r2SCAN+rVV10 run on BaRhBi₂ [Cmcm] (remark: metallic, and in good metals electrons carry most of the heat) finished: bulk over shear modulus = 2.61, longitudinal sound speed = 3.14 km/s, transverse sound speed = 1.58 km/s, mean sound speed = 1.77 km/s, Debye temperature = 171 K, minimum lattice thermal conductivity = 0.37 W/(m K)
DFT-r2SCAN run on Y2IrCu3Ge4 [P-4m2] (remark: metallic, and in good metals electrons carry most of the heat) finished: bulk over shear modulus = 3.33, longitudinal sound speed = 4.51 km/s, transverse sound speed = 2.09 km/s, mean sound speed = 2.35 km/s, Debye temperature = 272 K, minimum lattice thermal conductivity = 0.73 W/(m K)
DFT-r2SCAN run on Ga₈Al [P1̄] (remark: metallic, and in good metals electrons carry most of the heat) finished: bulk over shear modulus = 3.22, longitudinal sound speed = 3.81 km/s, transverse sound speed = 1.78 km/s, mean sound speed = 2.01 km/s, Debye temperature = 228 K, minimum lattice thermal conductivity = 0.60 W/(m K)
DFT-r2SCAN run on Sc2Ga2Al [P4/mbm] (remark: metallic, and in good metals electrons carry most of the heat) finished: bulk over shear modulus = 1.41, longitudinal sound speed = 6.20 km/s, transverse sound speed = 3.74 km/s, mean sound speed = 4.14 km/s, Debye temperature = 465 K, minimum lattice thermal conductivity = 1.1 W/(m K)
DFT-r2SCAN run on Sc₄MnRu₅ [P4/mmm] (remark: metallic, and in good metals electrons carry most of the heat) finished: bulk over shear modulus = 2.21, longitudinal sound speed = 5.69 km/s, transverse sound speed = 3.02 km/s, mean sound speed = 3.38 km/s, Debye temperature = 402 K, minimum lattice thermal conductivity = 1.0 W/(m K)
r2SCAN+rVV10 run on CsK₂Cu₃As₂ [R3̄m] finished: bulk over shear modulus = 1.83, longitudinal sound speed = 3.32 km/s, transverse sound speed = 1.87 km/s, mean sound speed = 2.08 km/s, Debye temperature = 211 K, minimum lattice thermal conductivity = 0.46 W/(m K)
DFT-r2SCAN run on Sc₂MgAu₂ [P4/mbm] (remark: metallic, and in good metals electrons carry most of the heat) finished: bulk over shear modulus = 3.14, longitudinal sound speed = 4.05 km/s, transverse sound speed = 1.91 km/s, mean sound speed = 2.15 km/s, Debye temperature = 235 K, minimum lattice thermal conductivity = 0.59 W/(m K)
r2SCAN+rVV10 run on ordered CaTe₀.₅S₀.₅ [P6₃/mmc] finished: bulk over shear modulus = 1.49, longitudinal sound speed = 5.14 km/s, transverse sound speed = 3.06 km/s, mean sound speed = 3.39 km/s, Debye temperature = 335 K, minimum lattice thermal conductivity = 0.69 W/(m K)
DFT-r2SCAN run on CrGa₄ [Im3̄m] (remark: metallic, and in good metals electrons carry most of the heat) finished: bulk over shear modulus = 1.37, longitudinal sound speed = 5.65 km/s, transverse sound speed = 3.44 km/s, mean sound speed = 3.80 km/s, Debye temperature = 435 K, minimum lattice thermal conductivity = 1.0 W/(m K)
DFT-r2SCAN run on BaReH₉ (barium nonahydridorhenate) [Cmcm] finished: bulk over shear modulus = 1.92, longitudinal sound speed = 3.40 km/s, transverse sound speed = 1.88 km/s, mean sound speed = 2.10 km/s, Debye temperature = 287 K, minimum lattice thermal conductivity = 0.84 W/(m K)
DFT-r2SCAN run on LaRhPdSbAs [P4/nmm] (remark: metallic, and in good metals electrons carry most of the heat) finished: bulk over shear modulus = 2.87, longitudinal sound speed = 4.50 km/s, transverse sound speed = 2.19 km/s, mean sound speed = 2.46 km/s, Debye temperature = 267 K, minimum lattice thermal conductivity = 0.66 W/(m K)
DFT-r2SCAN run on V₈Pt [I4/mmm] (remark: metallic, and in good metals electrons carry most of the heat) finished: bulk over shear modulus = 3.26, longitudinal sound speed = 6.00 km/s, transverse sound speed = 2.80 km/s, mean sound speed = 3.15 km/s, Debye temperature = 396 K, minimum lattice thermal conductivity = 1.1 W/(m K)
DFT-r2SCAN run on AgAsO₄ [C2/c] finished: bulk over shear modulus = 1.63, longitudinal sound speed = 3.36 km/s, transverse sound speed = 1.95 km/s, mean sound speed = 2.16 km/s, Debye temperature = 261 K, minimum lattice thermal conductivity = 0.66 W/(m K)
DFT-r2SCAN run on BaMg₉Ag₃ [C2/m] (remark: metallic, and in good metals electrons carry most of the heat) finished: bulk over shear modulus = 2.15, longitudinal sound speed = 4.31 km/s, transverse sound speed = 2.31 km/s, mean sound speed = 2.58 km/s, Debye temperature = 270 K, minimum lattice thermal conductivity = 0.62 W/(m K)
DFT-r2SCAN run on LaMg11Ag [C2/m] (remark: metallic, and in good metals electrons carry most of the heat) finished: bulk over shear modulus = 1.39, longitudinal sound speed = 5.49 km/s, transverse sound speed = 3.33 km/s, mean sound speed = 3.68 km/s, Debye temperature = 383 K, minimum lattice thermal conductivity = 0.83 W/(m K)
DFT-r2SCAN run on Sc3Al3C2O5 [P63/mmc] finished: bulk over shear modulus = 1.57, longitudinal sound speed = 9.89 km/s, transverse sound speed = 5.80 km/s, mean sound speed = 6.43 km/s, Debye temperature = 858 K, minimum lattice thermal conductivity = 2.4 W/(m K)
DFT-r2SCAN run on Sc₃RhPd₂Ga₃ [P6̄2m] (remark: metallic, and in good metals electrons carry most of the heat) finished: bulk over shear modulus = 2.82, longitudinal sound speed = 5.01 km/s, transverse sound speed = 2.46 km/s, mean sound speed = 2.76 km/s, Debye temperature = 320 K, minimum lattice thermal conductivity = 0.84 W/(m K)
r2SCAN+rVV10 run on C₆H₁₁Cl₁₃N₂Zn₆ [C2] finished: bulk over shear modulus = 2.31, longitudinal sound speed = 2.86 km/s, transverse sound speed = 1.50 km/s, mean sound speed = 1.67 km/s, Debye temperature = 195 K, minimum lattice thermal conductivity = 0.50 W/(m K)
DFT-r2SCAN run on filled skutterudite NdOs₄As₁₂ (remark: metallic, and in good metals electrons carry most of the heat) finished: bulk over shear modulus = 1.63, longitudinal sound speed = 5.25 km/s, transverse sound speed = 3.05 km/s, mean sound speed = 3.38 km/s, Debye temperature = 381 K, minimum lattice thermal conductivity = 0.90 W/(m K) [observed: Debye temperature 350 K (filled skutterudite, single crystal, calorimetric, from fit with additional Einstein term, specific heat)]
DFT-r2SCAN run on ordered HgGeAs₀.₅P₁.₅ [C2] finished: bulk over shear modulus = 1.87, longitudinal sound speed = 4.34 km/s, transverse sound speed = 2.42 km/s, mean sound speed = 2.70 km/s, Debye temperature = 282 K, minimum lattice thermal conductivity = 0.63 W/(m K)
DFT-r2SCAN run on Y₄HfZn₅ [P4/mmm] (remark: metallic, and in good metals electrons carry most of the heat) finished: bulk over shear modulus = 1.81, longitudinal sound speed = 4.40 km/s, transverse sound speed = 2.48 km/s, mean sound speed = 2.76 km/s, Debye temperature = 295 K, minimum lattice thermal conductivity = 0.67 W/(m K)
DFT-r2SCAN run on ZrPt₅ [Cmmm] (remark: metallic, and in good metals electrons carry most of the heat) finished: bulk over shear modulus = 2.85, longitudinal sound speed = 4.39 km/s, transverse sound speed = 2.14 km/s, mean sound speed = 2.41 km/s, Debye temperature = 285 K, minimum lattice thermal conductivity = 0.76 W/(m K)
r2SCAN+rVV10 run on C₇H₁₁NO₄S [P1̄] finished: bulk over shear modulus = 2.15, longitudinal sound speed = 3.91 km/s, transverse sound speed = 2.09 km/s, mean sound speed = 2.34 km/s, Debye temperature = 337 K, minimum lattice thermal conductivity = 1.1 W/(m K)
DFT-r2SCAN run on CsCrP₂S₇ [C2] finished: bulk over shear modulus = 1.72, longitudinal sound speed = 3.34 km/s, transverse sound speed = 1.91 km/s, mean sound speed = 2.12 km/s, Debye temperature = 213 K, minimum lattice thermal conductivity = 0.45 W/(m K)